Computed values

amorphous Al39Zr39Ga17Ti5 oxide by r2SCAN+rVV10 (remark: a learned potential made the glass) -> mean Born charge of Al 2.98 e, mean Born charge of Ga 3.06 e, mean Born charge of O -2.21 e, mean Born charge of Ti 4.26 e, mean Born charge of Zr 4.87 e
RuMg$_2$La$_2$ in I4/mmm by r2SCAN -> ρ × λ (worst axis) 23.7 ×10⁻¹⁶ Ω m²
Pt$_2$Ti$_2$La in I4/mmm by r2SCAN -> imaginary part of the dielectric constant due to interband transitions at 0.5 eV 31, imaginary part of the dielectric constant due to interband transitions at 0.75 eV 28, imaginary part of the dielectric constant due to interband transitions at 1 eV 29, imaginary part of the dielectric constant due to interband transitions at 1.25 eV 23, imaginary part of the dielectric constant due to interband transitions at 1.5 eV 23, imaginary part of the dielectric constant due to interband transitions at 2 eV 20
Sn$_2$Pd$_4$Ca$_3$P$_2$ in P$\bar{3}$m1 by r2SCAN -> imaginary part of the dielectric constant due to interband transitions at 3 eV 11, imaginary part of the dielectric constant due to interband transitions at 5 eV 6.1